DFT results

In1 Th2 Zn2 [#65]
functional: r²SCAN
interband imaginary permittivity ε″ at 3 eV: 10
interband imaginary permittivity ε″ at 5 eV: 6.9

spinel ZnCr2O4
functional: r2SCAN+U
formation energy relative to the convex hull: 0.0 meV/atom
ρ_calc: 5.36 g/cm^3
experimental value: density = 5.3 g/cm³ (spinel)